| Crystal | Space group | Method | Result |
|---|---|---|---|
| Mn2AsP2 | P6_3/mmc | rev-vdW-DF2 | unit-cell volume 129.1 Å³; number of formula units Z 2 |
| hexagonal close-packed aluminum | - | DFT-PBEsol | volume of the conventional unit cell 32.61 Å³; number of atoms in the cell 2 |
| Ni2C | I4/mcm | DFT (r2SCAN) | cell volume V 104.0 Å³; number of atoms in the cell 12 |
| orthorhombic strontium stannate | Pnma | DFT (r2SCAN) | unit cell volume 266.5 Å³; number of atoms in the cell 20 |
| PtTh6C4 | Cmcm | r2SCAN+rVV10 | volume of the conventional unit cell 932.8 Å³; number of atoms in the cell 44 |
| CrTiHf2N4 | Pmm2 | DFT-PBEsol | conventional cell volume 82.41 Å³; number of atoms in the cell 8; volume per atom 10.30 Å³ |
| Bi2ZnCa | I4/mmm | r2SCAN+rVV10 | cell volume 433.6 Å³; number of atoms in the cell 16 |
| InAu | P4/mmm | DFT (r2SCAN) | cell volume (Z = 1) 41.53 Å³ |
| WAu8SSe6 | P3m1 | rVV10 | unit-cell volume (16 atoms) 401.2 Å³ |
| Pd4AsN7 | R3 | DFT-PBEsol | unit cell volume (hexagonal axes) 412.2 Å³; number of atoms in the cell 36 |
| AuNi | Pm-3m | DFT (LDA) | unit-cell volume (Z = 1) 26.45 Å³; volume per atom 13.23 Å³ |
| NiIrRuSi6 | Imm2 | MACE-MPA-0 (machine-learned potential) | cell volume 266.5 Å³; number of formula units Z 2; volume per atom 14.81 Å³ |
| Sn2CGe | R3m | PET-OMat-S (machine-learned potential) | unit cell volume (hexagonal axes, Z = 3) 273.8 Å³; volume per atom 22.81 Å³ |
| BeMgAsH | P3m1 | DFT-PBEsol | volume of the unit cell 50.91 Å³; number of formula units Z 1; volume per atom 12.73 Å³ |
| VBi2PO8 | I-4 | DFT-PBEsol | volume of the conventional unit cell (24 atoms) 291.3 Å³; volume per atom 12.14 Å³ |
| Ga3AsSbP | Cm | MACE-MPA-0+D3(BJ) (machine-learned potential) | unit cell volume (Z = 4) 570.4 Å³; volume per atom 23.77 Å³ |
| RuIrSi2 | Pmn2_1 | DFT-PBE | volume of the unit cell 110.7 Å³; number of formula units Z 2 |
| NiK2Te2 | Immm | r2SCAN+rVV10 | volume of the conventional unit cell 305.2 Å³; number of formula units Z 2; volume per atom 30.52 Å³ |
| MoW2 | Fmmm | DFT (r2SCAN) | cell volume 190.6 Å³; number of formula units Z 4 |
| HfGeSi2O8 | P2/m | DFT-PBEsol | cell volume 113.2 Å³; number of atoms in the cell 12 |
| KRbCs4As2 | P-6m2 | PET-OMAD-S (machine-learned potential) | volume of the conventional unit cell (8 atoms) 347.3 Å³ |
| SbBP2 | P3m1 | DFT-PBEsol | unit-cell volume 69.03 Å³; number of atoms in the cell 4 |
| Ti2Cr3AuGa3 | P63/mcm | DFT-PBE | volume of the unit cell 280.1 Å³; number of formula units Z 2; volume per atom 15.56 Å³ |
| Sn2SiS2Se4 | P3m1 | vdW-DF3-opt2 | conventional cell volume (Z = 1) 211.2 Å³; volume per atom 23.47 Å³ |